DFT results

Crystal & Space group & System & Functional & Remark & Result \\
\hline
cubic NiCu$_3$ & Pm$\bar{3}$m & - & rMS-RPBEl & - & density of states within about 0.2 eV of the Fermi level 0.594 states/eV per atom; mean Fermi velocity 4.054 10⁵ m/s \\
MnP-type WP & Pnma & -1% biaxial strain in the (010) plane & r²SCAN-L & - & density of states within about 0.2 eV of the Fermi level 0.410 states/eV per atom; energy relative to the unstrained cell 4.455 meV/atom; mean in-plane stress, positive in tension -4.612 GPa \\
cubic GaNiIrAl & F$\bar{4}$3m & - & PBEsol & - & density of states within about 0.2 eV of the Fermi level 0.526 states/eV per atom; mean Fermi velocity 5.565 10⁵ m/s \\
YTiC & P4/nmm & - & r²SCAN+SOC & - & density of states within about 0.2 eV of the Fermi level 0.711 states/eV per atom \\
monoclinic VHfGe$_4$ & C2/m & - & r2SCAN & - & density of states within about 0.2 eV of the Fermi level 0.462 states/eV per atom \\
orthorhombic NiPS & Pca2$_1$ & (0 1 0) slab, 11.0 Å film & PBEsol & - & density of states within about 0.2 eV of the Fermi level 0.502 states/eV per atom \\
trigonal PtCo$_2$ & P$\bar{3}$m1 & +1% biaxial strain in the (0001) plane & r2SCAN & - & density of states within about 0.2 eV of the Fermi level 0.723 states/eV per atom; mean Fermi velocity 4.387 10⁵ m/s; spin polarisation near the Fermi level -59.69 %; largest spin moment on one atom 2.076 μB \\
Ti3MoCo2Si3 & Amm2 & -2% biaxial strain in the (001) plane & r2SCAN & - & density of states within about 0.2 eV of the Fermi level 0.515 states/eV per atom; energy relative to the unstrained cell 12.51 meV/atom; mean in-plane stress, positive in tension -7.702 GPa \\
tetragonal Fe$_4$HfGe$_2$ & P4$_2$/mnm & (1 0 0) slab, 10.4 Å film & HSE06 & - & density of states within about 0.2 eV of the Fermi level 0.286 states/eV per atom; spin polarisation near the Fermi level -4.64 %; largest spin moment on one atom 3.197 μB \\
orthorhombic Cu$_3$Sr$_2$O$_5$ & Immm & +2.25% shear strain between [010] and [001] & PBEsol & - & density of states within about 0.2 eV of the Fermi level 0.497 states/eV per atom; energy relative to the unstrained cell 1.352 meV/atom; shear stress 1.559 GPa \\
tetragonal SnZn$_5$Si & P4/mmm & on the lattice of Pd5SnSi & vdW-DF & - & density of states within about 0.2 eV of the Fermi level 0.337 states/eV per atom \\
La2Ag4Al3Si & P-4m2 & - & r2SCAN & doubtful & density of states within about 0.2 eV of the Fermi level 0.558 states/eV per atom \\
tetragonal CuPtCo$_5$ & I4mm & +0.75% shear strain between [110] and [001] & r2SCAN & - & density of states within about 0.2 eV of the Fermi level 0.673 states/eV per atom; spin polarisation near the Fermi level -58.14 %; largest spin moment on one atom 2.059 μB; energy relative to the unstrained cell 0.278 meV/atom; shear stress 1.011 GPa \\
Mo2RhAl & P4/mmm & on the lattice of Mo2RhCo & HSE06 & - & density of states within about 0.2 eV of the Fermi level 0.328 states/eV per atom; mean Fermi velocity 3.595 10⁵ m/s; shear modulus (Hill average) 135.9 GPa; Young's modulus (Hill average) 360.3 GPa; elastic constant C11 677.1 GPa; elastic constant C12 101.6 GPa \\
monoclinic Ni$_4$MnGe & C2/m & - & r²SCAN+rVV10 & - & density of states within about 0.2 eV of the Fermi level 0.657 states/eV per atom; spin polarisation near the Fermi level -26.24 %; largest spin moment on one atom 3.542 μB \\
Ni$_4$Rh$_3$ & - & film, in (001) orientation,, about 12 Å thick ({100} on the underlying cubic axes), with Ir for the outermost Rh & r2SCAN & - & density of states within about 0.2 eV of the Fermi level 1.138 states/eV per atom; spin polarisation near the Fermi level -30.47 %; largest spin moment on one atom 0.940 μB \\